Simulation summary

Within r2SCAN+rVV10, ordered MnSe1.5S0.5 (Pm) (evaluated at temperature T = 300 K) is found to have an ω at 50% κph accumulation (100 nm grains) of 76 cm^-1 and an ω at 90% κph accumulation (100 nm grains) of 123 cm^-1.
Within r2SCAN+rVV10, Pa1 S4 Sr2 (Pbam) is found to have an effective mass of electrons of 5.70 m_0.
Within r²SCAN, monoclinic Ga2O3 (evaluated at temperature T = 300 K) is found to have a 100 × F_cubic/F_harmonic at classical thermal displacements of 14, a four-phonon share of heat-carrying phonon scattering in per cent of 5 and a 100 × κC/(κP + κC) of 2.
Holes in F8 O2 Sr1 V2 (C2/m) was studied in r2SCAN + SOC (remark: The holes are so heavy that they may hop rather than move in bands, which the calculation assumes), where its peak relaxation-time-normalized power factor at 300 K equals 18 ×10¹⁰ W/(m K² s), its peak relaxation-time-normalized power factor at 600 K equals 22 ×10¹⁰ W/(m K² s) and its peak relaxation-time-normalized power factor at 900 K equals 21 ×10¹⁰ W/(m K² s).
Within r²SCAN, TiV3B8 (P6/mmm) is found to have a volume per atom of 7.9 Å³/atom.
Within GGA-PBEsol, ZrTaNb (P3m1) (remark: without LO-TO splitting) is found to have a highest optical phonon frequency at Γ of 151 cm^-1.
Within r2SCAN+rVV10, TaN(100) (Fm-3m) covered by YGe3(010) (Cmcm) is found to have a shortest interfacial contact distance of 2.66 angstrom and a ΔΦ (YGe3 relative to TaN) of 1.90 eV.
Within rVV10, S3 Se3 Sn1 W2 (Cm) (-0.8% equibiaxial strain in (001)) is found to have a calculated electronic band gap of 0.19 eV.
A (100) slab of Au3 Sc1 (Pmmn) (slab thickness = 4.8 Å) was studied in LDA, where its vacuum work function equals 4.86 eV.
Within r²SCAN, Pt2 Rh1 Zn1 (P4/mmm) is found to have a ρ × λ (worst axis) of 7.62 ×10⁻¹⁶ Ω m².
Within r²SCAN, TbCo4B (P6/mmm) is found to have a formation enthalpy of -0.22 eV atom⁻¹.
ScZr2Mn (I4/mmm) was studied in r²SCAN, where its width of the hyperbolic frequency range equals 0.00 eV and its mean imaginary dielectric constant ε₂ due to interband transitions at wavelengths of 800 to 2500 nm equals 41.